| Formula | Space group | System | Theory | Remark | Result |
|---|---|---|---|---|---|
| NiFeY6 | P2_1/m | double counting: fixed, bands: r2scan, kelvin: 600 | r2SCAN+DMFT at 600 K with a fixed double counting, paramagnetic | - | DMFT spectral gap in the paramagnetic state 0.0 eV; DMFT mass enhancement 1.09; coefficient of the T-linear electronic heat capacity per formula unit in DMFT 20.7 mJ/(mol K²); largest screened local moment along one axis from paramagnetic DMFT 0.35 μ_B; maximum instantaneous local moment along a single axis (DMFT) 1.83 μ_B |
| Cr3S4 | I4_1/amd | double counting: following, bands: pbesol, kelvin: 600 | PBEsol+DMFT at 600 K, paramagnetic | - | DMFT spectral gap in the paramagnetic state 0.4 eV; largest screened local moment along one axis from paramagnetic DMFT 3.91 μ_B; maximum instantaneous local moment along a single axis (DMFT) 4.02 μ_B |
| V2ScLuGe2 | I4mm | double counting: fixed, bands: pbesol, kelvin: 600 | PBEsol+DMFT at 600 K with a fixed double counting, paramagnetic | - | DMFT spectral gap in the paramagnetic state 0.0 eV; DMFT mass enhancement 1.55; coefficient of the T-linear electronic heat capacity per formula unit in DMFT 31.2 mJ/(mol K²); largest screened local moment along one axis from paramagnetic DMFT 0.90 μ_B; maximum instantaneous local moment along a single axis (DMFT) 2.11 μ_B |
| MgTi4Mn2 | I4/mmm | double counting: fixed, bands: r2scan, kelvin: 600 | r2SCAN+DMFT at 600 K with a fixed double counting, paramagnetic | - | DMFT spectral gap in the paramagnetic state 0.0 eV; largest screened local moment along one axis from paramagnetic DMFT 1.90 μ_B; maximum instantaneous local moment along a single axis (DMFT) 2.65 μ_B |
| Cr2SmSi2 | P4/mmm | - | r2SCAN+DMFT at 600 K with a fixed double counting, paramagnetic | 4f levels left out; 4f moments left out | DMFT spectral gap in the paramagnetic state 0.0 eV; instantaneous local moment from dynamical mean-field theory 3.39 μ_B; long-time μ_loc (DMFT) 3.03 μ_B |
| V11MnN6 | Cm | double counting: following, bands: pbesol, kelvin: 600 | PBEsol+DMFT at 600 K, paramagnetic | - | DMFT spectral gap in the paramagnetic state 0.0 eV; long-time μ_loc (DMFT) 1.88 μ_B; instantaneous local moment from dynamical mean-field theory 2.67 μ_B |
| Fe4Ni3 | P-1 | - | r2SCAN+DMFT at 600 K with a fixed double counting, paramagnetic | - | DMFT spectral gap in the paramagnetic state 0.0 eV; maximum instantaneous local moment along a single axis (DMFT) 2.43 μ_B; largest screened local moment along one axis from paramagnetic DMFT 1.91 μ_B |
| PtNiGe2 | P2_1/m | - | PBEsol+DMFT at 600 K with a fixed double counting, paramagnetic | - | DMFT spectral gap in the paramagnetic state 0.0 eV; DMFT mass enhancement 1.14; coefficient of the T-linear electronic heat capacity per formula unit in DMFT 4.0 mJ/(mol K²); maximum instantaneous local moment along a single axis (DMFT) 0.98 μ_B; largest screened local moment along one axis from paramagnetic DMFT 0.07 μ_B |